Computed values

* TaGaSeCl<sub>4</sub> (#5), -1% strain applied along the [100] axis: r²SCAN+rVV10 lowest Γ-point phonon frequency excluding acoustic modes (imaginary reported as negative) -26.47 cm^-1
* PbAs<sub>2</sub>O<sub>6</sub> (#162), positive charge carriers (holes): r²SCAN + SOC maximum power factor divided by relaxation time at 600 K with a Seebeck coefficient magnitude of at least 100 μV/K 25 ×10¹⁰ W/(m K² s)
* Cs<sub>2</sub>RbPuBr<sub>6</sub> (#14): r²SCAN+U formation enthalpy -2.1 eV/atom
* Hf<sub>4</sub>S (#13): isotropic Eliashberg theory in r²SCAN r2SCAN-based critical temperature within the isotropic Migdal–Eliashberg formalism 0.9 K
* MgTaZn<sub>2</sub> (#123): r2SCAN ρλ figure of merit along the worst transport axis 27.7 ×10⁻¹⁶ Ω m²
* K<sub>3</sub>La<sub>3</sub>S<sub>3</sub>Te<sub>2</sub>Se (#8): HISS computed E<sub>gap</sub> 2.9 eV
* Zr<sub>3</sub>AlGe<sub>5</sub> (#38): r2SCAN nearest-neighbour Ge–Ge distance 2.63 Å, d<sub>NN</sub>(Al–Ge) 2.69 Å, d<sub>NN</sub>(Zr–Ge) 2.74 Å
* ScZr<sub>2</sub>Ru (#71): r2SCAN (remark: metallic, and in good metals electrons carry most of the heat) ratio of bulk modulus to shear modulus 1.75, longitudinal sound velocity 5.33 km/s, transverse elastic wave velocity v<sub>t</sub> 3.04 km/s, Debye velocity 3.37 km/s, θ<sub>Debye</sub> 368 K, theoretical minimum κ<sub>L</sub> 0.85 W/(m·K)
* Mg48Si34O85(OH)62 (Pm): PBE0 computed direct gap E<sub>g</sub>^dir 7.05 eV
* half-Heusler TiIrAs, (110) surface plane, 10.4 Å slab: HSE06 computed E<sub>gap</sub> 0.5 eV
* Nb<sub>15</sub>Ru (#221): r2SCAN superconducting gap Δ 1.8 meV, relative spread of the superconducting gap 21 %, λ<sub>L</sub> 40 nm, SC coherence length (ξ) 31 nm, Sommerfeld constant γ including the electron-phonon factor (1 + λ) 90 mJ/(K² mol of formula units), spin-summed density of states at the Fermi energy 1.18 per eV per atom
* Rb<sub>4</sub>RuO<sub>4</sub> (#12): r²SCAN+rVV10 maximum site-projected spin moment 1.123 Bohr magnetons
* CaAsPO<sub>6</sub> (#188): r2SCAN optical dielectric constant calculated with r2SCAN 3.21
* ZrOTe (#129): PBEsol bulk modulus B 51 GPa
* Mg<sub>4</sub>MnSe<sub>5</sub> (#12): HSE06 computed direct gap E<sub>g</sub>^dir 2.41 eV
* Ni<sub>3</sub>Al (trinickel aluminide) (#225): EAM (force field) volume 12 Å3/atom
* BiGaRuO<sub>6</sub> (#102): r2SCAN rms thermal displacement of Bi atoms parallel to c at 298 K 0.051 Å, root-mean-square displacement of bismuth perpendicular to the c axis at 298 K 0.061 Å, rms thermal displacement of Ga atoms parallel to c at 298 K 0.055 Å, root-mean-square displacement of gallium perpendicular to the c axis at 298 K 0.068 Å, rms thermal displacement of Ru atoms parallel to c at 298 K 0.047 Å, root-mean-square displacement of ruthenium perpendicular to the c axis at 298 K 0.053 Å
* VSbO4 (I41md), at 600 K: r2SCAN phononic part of the thermal conductivity 13 W/(m·K), isotope-pure lattice thermal conductivity (LTC) 13 W/(m·K), lattice thermal conductivity κ<sub>L</sub> for 100 nm grains 8.5 W/(m·K), lattice thermal diffusivity 3.8 mm²/s, heat capacity at constant volume (C<sub>v</sub>) 3.44 MJ/(m³ K), anharmonic phonon line width in % of frequency (heat-capacity-weighted average) 1.7
* BaRuZn<sub>2</sub>Ga (#123): r2SCAN real part of the dielectric function at 633 nm 7.9, optical dielectric constant (imaginary part, 633 nm) 8.4
* MgGa<sub>2</sub>SnN<sub>4</sub> (#121), (110) surface plane, MgSnN<sub>2</sub> termination above Ga<sub>2</sub>N<sub>2</sub>, from the bulk band edges: r2SCAN CBM depth below vacuum 3.5 eV
* Zr<sub>2</sub>CoNiPd<sub>2</sub>Ge<sub>3</sub> (#38): PET-OMat-S (machine-learned potential) (remark: doubtful: the cell and its end members may not have kept one structure) energy of mixing ΔE<sub>mix</sub> (reference states: Zr<sub>2</sub>CoPd<sub>3</sub>Ge<sub>3</sub> and Zr<sub>2</sub>CoNi<sub>3</sub>Ge<sub>3</sub>, both in space group Amm2) 18.10 meV per atom
* BaAl<sub>2</sub>Te<sub>4</sub> (#125), potassium incorporated on the barium sublattice (KBa): r²SCAN+rVV10 with HSE06 band edges (remark: further charges may be stable) acceptor ionization energy (-/0) 0.17 eV, (-/0) level's depth below the conduction band minimum 2.08 eV
* AuPt<sub>3</sub> (#47): r2SCAN electronic density of states near the Fermi level (within about 0.2 eV) 1.294 states/eV per atom, mean magnitude of the group velocity on the Fermi surface 3.327 10⁵ m/s, Drude ħω_p (rms average over x, y and z) 6.248 eV, ρ<sub>0λ</sub> averaged over transport directions 6.465 10⁻¹⁶ Ω m²
* BeWSiO<sub>6</sub> (#149): r2SCAN net spin moment 0.0 μB/atom